{"formula": "Pd3Ge", "sg": "Pnma, #62", "xc": "GGA-PBEsol", "volume [Å³/atom]": 14.7}
{"formula": "Si49C23N19H9 glass (2.643 g/cm3)", "xc": "r²SCAN+rVV10", "remark": "a learned potential made the glass; this method failed its lab check; its conductivities tend to be low", "Allen-Feldman thermal conductivity (600 K) [W/(m K)]": 1.32}